## LaRh6Se8 (R-3), P substituting for Se (3-fold site), 1 in 16
HSE06 hybrid DFT results
remark: doubtful: it includes the strain energy of another functional's geometry
energy of substitution: 0.3 eV

## NaGa3N3H (P3m1)
HSE06 hybrid DFT results
theoretical direct band gap: 2.36 eV
ρ: 4.90 g/cc
formation energy ΔEcp relative to the most competing phases: 45 meV/atom

## BaSrMnWO6 (F-43m)
HSE06 hybrid DFT results
ion-clamped dielectric constant: 4.31
refr. index: 2.08
birefringence Δn: 0.000
reflectivity below the band gap: 0.122
electronic polarisability: 16.9 Å³ per formula unit

## Pa2O4Se (R-3m)
r2SCAN shifted to the HSE06 gap results
theoretical absorption threshold measured from the band-gap energy: 0.20 eV
direct-transition absorption onset at α = 10 × 10⁴ cm⁻¹: 1.98 eV
α at 589 nm (direct transitions only): 16 per μm
ideal solar cell efficiency for a 0.5 μm thick absorber with direct absorption only: 21.1 %

## epsilon-Fe2N (P-31m)
r2SCAN meta-GGA results
remark: without LO-TO splitting
ω_max(Γ): 600 cm⁻¹

## HfSn2GeO8 (Cmm2)
PET-OMAD-S (machine-learned potential) results
remark: without LO-TO splitting
ω_max(Γ): 765 cm⁻¹

## MgGa2SiN4 (I-42m), C on N's site, in the growth that favours it most
r2SCAN with HSE06 band edges results
energy of defect formation with the Fermi level at the gap centre: 2.45 eV

## NbSe2(0001)/Sb2TeSe2(0001) interface
r2SCAN+rVV10 results
remark: this method failed a lab check: work of separation
W_sep: 0.348 J m-2

## Ag2InGaTe4 (I-42m), (100) facet, 9.4-Å-thick slab
r2SCAN meta-GGA results
surface energy σ: 0.5 J m-2

## Ta2V3Si (P63/mmc)
derived from r2SCAN and from the RPA on formation and cohesion (on r2SCAN's orbitals) results
absolute difference between the RPA and DFT formation energies: 0.054 eV/atom

## NbAu2 (P6/mmm), T = 300 K
r2SCAN meta-GGA results
remark: These force constants put the top of the spectrum at 198 cm⁻¹, where frozen waves give 189, so the fit is doubtful
phonon frequency below which 50% of the heat is carried: 85 cm⁻¹
phonon frequency below which 90% of the heat is carried: 151 cm⁻¹

## L10 CoNi (P4/mmm)
r2SCAN meta-GGA results
one-dimensional r.m.s. amplitude of vibration of cobalt atoms at 298 K: 0.065 Å
one-dimensional r.m.s. amplitude of vibration of nickel atoms at 298 K: 0.066 Å

## Ge3SiO8 (P3221), free carriers (electrons)
HSE06 + spin-orbit coupling results
highest power factor normalised by the relaxation time at 300 K: 2.8 ×10¹⁰ W/(m K² s)
highest power factor normalised by the relaxation time at 600 K: 7.7 ×10¹⁰ W/(m K² s)
highest power factor normalised by the relaxation time at 900 K: 14 ×10¹⁰ W/(m K² s)

## CrGa (R-3m), (11-20) surface, ending in 2 Ga over 2 Cr
r2SCAN meta-GGA results
sphere-integrated magnetisation of the outermost chromium atoms: 3.40 Bohr magnetons

## Sc40O60 glass (at.%), substitutional C on the O site, ⟨…⟩ over sites
HSE06 hybrid DFT results
remark: this method failed its lab check; a learned potential made the glass
ε(2+/1+) − Ev: 3.09 eV
Ec − ε(2+/1+): 2.40 eV
ε(1+/0) − Ev: 3.30 eV
Ec − ε(1+/0): 2.18 eV
ε(1-/2-) − Ev: 3.28 eV
Ec − ε(1-/2-): 2.20 eV

## Sr7H12Cl2 (P-6), free carriers (electrons)
r2SCAN + spin-orbit coupling results
Seebeck coefficient S at T = 300 K and doping concentration 1e+18 cm⁻³: -725 μV K⁻¹
Seebeck coefficient S at T = 300 K and doping concentration 1e+19 cm⁻³: -526 μV K⁻¹
Seebeck coefficient S at T = 300 K and doping concentration 1e+20 cm⁻³: -328 μV K⁻¹
Seebeck coefficient S at T = 300 K and doping concentration 1e+21 cm⁻³: -131 μV K⁻¹

## PtCuAl6 (Pmmm)
DFT (PBEsol) results
remark: doubtful
density of states within about 0.4 eV of the Fermi energy: 0.369 states/eV per atom

## ZrTaVO6 (P42nm)
r2SCAN+U results
shortest Ta–O distance: 1.99 Å
shortest V–O distance: 2.03 Å
shortest Zr–O distance: 2.08 Å

## La4Ag3Si (P4/mmm)
r2SCAN meta-GGA results
mean Bader effective charge QB of La: 1.31 e
mean Bader effective charge QB of Ag: -1.22 e
mean Bader effective charge QB of Si: -1.57 e

## R-niobium pentoxide, -2% axial strain in the [010] direction
evGW@r2SCAN results
theoretical smallest valence-to-conduction band gap at the same k-point: 5.150 eV
lab value: unstrained Nb2O5 (orthorhombic, Pbam): band gap = 3.5 eV

## Li3TaSeS3 (R3m)
r2SCAN meta-GGA results
electronic band gap at the r2SCAN level without SOC: 3.34 eV

## InGaS3 (Cc)
r2SCAN meta-GGA results
ρ: 3.79 g/cc
formation energy ΔEcp relative to the most competing phases: 36 meV/atom
cohesive energy: 3.58 eV/atom

## BaZnPF (P4/nmm), neutral F vacancy, F-rich
r2SCAN meta-GGA results
energy of formation: 5.8 eV

## RbCuMgSe2 (Cmme)
HSE06 hybrid DFT results
theoretical band gap: 3.3 eV